Computed values

Nb<sub>2</sub>TaC<sub>2</sub> (C2/c)
functional: r²SCAN
volume of the unit cell (Z = 4): 261.0 Å³